We ran HSE06 + spin-orbit coupling on electrons in AlInCu2Te4 (I-42m, #121) and found that its Seebeck coefficient S at T = 300 K and doping concentration 1e+18 cm⁻³ is -380 uV/K, its Seebeck coefficient S at T = 300 K and doping concentration 1e+19 cm⁻³ is -189 uV/K, its Seebeck coefficient S at T = 300 K and doping concentration 1e+20 cm⁻³ is -60 uV/K and its Seebeck coefficient S at T = 300 K and doping concentration 1e+21 cm⁻³ is -23 uV/K.
When electrons in BiLaCaTe (R3m, #160) is calculated with HSE06 + spin-orbit coupling, the Seebeck coefficient S at T = 300 K and doping concentration 1e+18 cm⁻³ is -314 uV/K, the Seebeck coefficient S at T = 300 K and doping concentration 1e+19 cm⁻³ is -260 uV/K, the Seebeck coefficient S at T = 300 K and doping concentration 1e+20 cm⁻³ is -99 uV/K and the Seebeck coefficient S at T = 300 K and doping concentration 1e+21 cm⁻³ is -25 uV/K.
When holes in AgZnF3 (R-3c) is calculated with HSE06 + spin-orbit coupling (remark: The holes are so heavy that they may hop rather than move in bands, which the calculation assumes), the Seebeck coefficient S at T = 300 K and doping concentration 1e+18 cm⁻³ is 891 uV/K, the Seebeck coefficient S at T = 300 K and doping concentration 1e+19 cm⁻³ is 692 uV/K, the Seebeck coefficient S at T = 300 K and doping concentration 1e+20 cm⁻³ is 494 uV/K and the Seebeck coefficient S at T = 300 K and doping concentration 1e+21 cm⁻³ is 295 uV/K.
We ran HSE06 + spin-orbit coupling on electrons in InCu4Sc (F-43m, #216) and found that its Seebeck coefficient S at T = 300 K and doping concentration 1e+18 cm⁻³ is 20 uV/K, its Seebeck coefficient S at T = 300 K and doping concentration 1e+19 cm⁻³ is 19 uV/K, its Seebeck coefficient S at T = 300 K and doping concentration 1e+20 cm⁻³ is 5 uV/K and its Seebeck coefficient S at T = 300 K and doping concentration 1e+21 cm⁻³ is -14 uV/K.
When holes in Ca2CN2F2 (P-3m1, #164) is calculated with r²SCAN + spin-orbit coupling (remark: The holes are so heavy that they may hop rather than move in bands, which the calculation assumes), the Seebeck coefficient S at T = 300 K and doping concentration 1e+18 cm⁻³ is 780 uV/K, the Seebeck coefficient S at T = 300 K and doping concentration 1e+19 cm⁻³ is 581 uV/K, the Seebeck coefficient S at T = 300 K and doping concentration 1e+20 cm⁻³ is 383 uV/K and the Seebeck coefficient S at T = 300 K and doping concentration 1e+21 cm⁻³ is 188 uV/K.
When electrons in AlCs3Ge2O7 (C2/c, #15) is calculated with r²SCAN + spin-orbit coupling, the Seebeck coefficient S at T = 300 K and doping concentration 1e+18 cm⁻³ is -383 uV/K, the Seebeck coefficient S at T = 300 K and doping concentration 1e+19 cm⁻³ is -195 uV/K and the Seebeck coefficient S at T = 300 K and doping concentration 1e+20 cm⁻³ is -59 uV/K.
When holes in InOCl (Pmmn, #59) is calculated with HSE06 + spin-orbit coupling, the Seebeck coefficient S at T = 300 K and doping concentration 1e+18 cm⁻³ is 720 uV/K, the Seebeck coefficient S at T = 300 K and doping concentration 1e+19 cm⁻³ is 522 uV/K, the Seebeck coefficient S at T = 300 K and doping concentration 1e+20 cm⁻³ is 326 uV/K and the Seebeck coefficient S at T = 300 K and doping concentration 1e+21 cm⁻³ is 142 uV/K.
We ran r²SCAN + spin-orbit coupling on holes in ZnAg2SiO4 (I-4, #82) (remark: The undoped crystal's own electrons and holes change the coefficient by 10 μV/K or more up to 10¹⁸ per cm³ at 600 K and up to 10¹⁹ at 900 K, and the second set's often at heavier doping and lower temperature too. Those values, of which some even have their sign reversed, hang on the gap, and on giving electrons and holes the same relaxation time. r2SCAN usually makes a gap too narrow. HSE06 gives these bands a gap of 2.06 eV) and found that its Seebeck coefficient S at T = 300 K and doping concentration 1e+18 cm⁻³ is 771 uV/K, its Seebeck coefficient S at T = 300 K and doping concentration 1e+19 cm⁻³ is 573 uV/K, its Seebeck coefficient S at T = 300 K and doping concentration 1e+20 cm⁻³ is 376 uV/K and its Seebeck coefficient S at T = 300 K and doping concentration 1e+21 cm⁻³ is 187 uV/K.